Within DFT-r2SCAN, Na5NpS5 [C2/m] is found to have a nearest neighbours (Np–S) of 2.59 Å and a nearest neighbours (Na–S) of 2.68 Å. Within DFT-r2SCAN, CoPd6Cu [C2/m] is found to have a nearest neighbours (Co–Pd) of 2.70 Å, a nearest neighbours (Pd–Pd) of 2.70 Å and a nearest neighbours (Pd–Cu) of 2.71 Å. Within DFT-r2SCAN, Li2Sr3Zn2P4 [P-3m1] is found to have a nearest neighbours (Li–P) of 2.44 Å, a nearest neighbours (Zn–P) of 2.48 Å and a nearest neighbours (Sr–P) of 3.10 Å. Within DFT-r2SCAN, TiNb4Tc5 [P4/mmm] is found to have a nearest neighbours (Nb–Tc) of 2.71 Å and a nearest neighbours (Ti–Tc) of 2.72 Å. CaMnRhSi2 [I-4m2] was studied in DFT-r2SCAN, where its nearest neighbours (Mn–Si) equals 2.41 Å, its nearest neighbours (Rh–Si) equals 2.41 Å and its nearest neighbours (Ca–Si) equals 3.10 Å. CsPbHoCl6 [P312] was studied in r2SCAN+rVV10, where its nearest neighbours (Ho–Cl) equals 2.63 Å, its nearest neighbours (Pb–Cl) equals 2.88 Å and its nearest neighbours (Cs–Cl) equals 3.43 Å. Within DFT-r2SCAN, Mg2Rh3In5 [C2/c] is found to have a nearest neighbours (Rh–In) of 2.60 Å and a nearest neighbours (Mg–Rh) of 2.62 Å. Within DFT-r2SCAN, ScSnO2F [P4mm] is found to have a nearest neighbours (Sc–F) of 1.96 Å, a nearest neighbours (Sc–O) of 2.07 Å and a nearest neighbours (Sn–O) of 2.30 Å. Within DFT-r2SCAN, AcBeGaO4 [I-4] is found to have a nearest neighbours (Be–O) of 1.64 Å, a nearest neighbours (Ga–O) of 1.84 Å and a nearest neighbours (Ac–O) of 2.49 Å. PoCl6F2 [P-1] was studied in r2SCAN+rVV10, where its nearest neighbours (Cl–Cl) equals 2.01 Å, its nearest neighbours (Po–F) equals 2.24 Å and its nearest neighbours (Po–Cl) equals 2.55 Å. Within DFT-r2SCAN, rock-salt dysprosium monophosphide is found to have a nearest neighbours (Dy–P) of 2.83 Å. FeZn8 [Immm] was studied in DFT-r2SCAN, where its nearest neighbours (Fe–Zn) equals 2.59 Å and its nearest neighbours (Zn–Zn) equals 2.61 Å. Ba2InAlSe5 [Cmc21] was studied in r2SCAN+rVV10, where its nearest neighbours (Al–Se) equals 2.35 Å, its nearest neighbours (In–Se) equals 2.60 Å and its nearest neighbours (Ba–Se) equals 3.21 Å. C4H12N6NiS2 [P21/c] was studied in r2SCAN+rVV10, where its nearest neighbours (N–H) equals 1.01 Å, its nearest neighbours (C–H) equals 1.09 Å, its nearest neighbours (C–N) equals 1.30 Å, its nearest neighbours (C–S) equals 1.76 Å and its nearest neighbours (Ni–N) equals 1.90 Å. Within DFT-r2SCAN, La7Pd3 [P63mc] is found to have a nearest neighbours (La–Pd) of 2.96 Å. La5SbSe4 [I4/mmm] was studied in r2SCAN+rVV10, where its nearest neighbours (La–Se) equals 3.02 Å and its nearest neighbours (La–Sb) equals 3.09 Å. Within DFT-r2SCAN, Zr6Ni20P13 [P-6] is found to have a nearest neighbours (Ni–P) of 2.13 Å and a nearest neighbours (Zr–P) of 2.76 Å. Within DFT-r2SCAN, CdThF6 [Fm-3m] is found to have a nearest neighbours (Cd–F) of 2.22 Å and a nearest neighbours (Th–F) of 2.23 Å. Within r2SCAN+rVV10, CaGeBi [Cmcm] is found to have a nearest neighbours (Ge–Ge) of 2.58 Å, a nearest neighbours (Ge–Bi) of 3.09 Å and a nearest neighbours (Ca–Ge) of 3.12 Å. La3AgN [Pnma] was studied in r2SCAN+rVV10, where its nearest neighbours (La–N) equals 2.56 Å and its nearest neighbours (La–Ag) equals 3.06 Å. Within r2SCAN+U, Hg2PuF4 [C2/m] is found to have a nearest neighbours (Pu–F) of 2.15 Å and a nearest neighbours (Hg–F) of 2.83 Å. Within DFT-r2SCAN, elemental tin [Fm-3m] is found to have a nearest neighbours (Sn–Sn) of 3.38 Å. Within DFT-r2SCAN, MnCo5 [P4/mmm] is found to have a nearest neighbours (Co–Co) of 2.42 Å and a nearest neighbours (Mn–Co) of 2.51 Å. Within r2SCAN+rVV10, RbYIn2Cl6 [R3] is found to have a nearest neighbours (Y–Cl) of 2.61 Å, a nearest neighbours (In–Cl) of 3.00 Å and a nearest neighbours (Rb–Cl) of 3.13 Å. Within DFT-r2SCAN, Gd3Tl5 [Cmcm] is found to have a nearest neighbours (Tl–Tl) of 3.11 Å and a nearest neighbours (Gd–Tl) of 3.12 Å. KZnScTe3 [Cmcm] was studied in r2SCAN+rVV10, where its nearest neighbours (Zn–Te) equals 2.62 Å, its nearest neighbours (Sc–Te) equals 2.95 Å and its nearest neighbours (K–Te) equals 3.53 Å. Within r2SCAN+rVV10, C17H13NO [P-1] is found to have a nearest neighbours (C–H) of 1.08 Å, a nearest neighbours (C–O) of 1.22 Å, a nearest neighbours (C–N) of 1.32 Å and a nearest neighbours (C–C) of 1.37 Å. Within DFT-r2SCAN, Ba2IrAu3Sn4 [P-4m2] is found to have a nearest neighbours (Au–Sn) of 2.71 Å, a nearest neighbours (Ir–Sn) of 2.71 Å and a nearest neighbours (Ba–Ir) of 3.61 Å. C10H2N4O8Pb3 [C2/c] was studied in r2SCAN+rVV10, where its nearest neighbours (C–H) equals 1.08 Å, its nearest neighbours (C–O) equals 1.24 Å, its nearest neighbours (C–N) equals 1.33 Å, its nearest neighbours (Pb–N) equals 2.36 Å and its nearest neighbours (Pb–O) equals 2.43 Å. Within r2SCAN+U, NiMn(PO4)2 [R3] is found to have a nearest neighbours (P–O) of 1.48 Å, a nearest neighbours (Mn–O) of 1.82 Å and a nearest neighbours (Ni–O) of 1.96 Å. Within DFT-r2SCAN, CaCm2S4 [I-42d] is found to have a nearest neighbours (Cm–S) of 2.81 Å and a nearest neighbours (Ca–S) of 2.83 Å. Within DFT-r2SCAN, TiNbMo4 [Cmmm] is found to have a nearest neighbours (Mo–Mo) of 2.68 Å, a nearest neighbours (Ti–Mo) of 2.77 Å and a nearest neighbours (Nb–Mo) of 2.78 Å.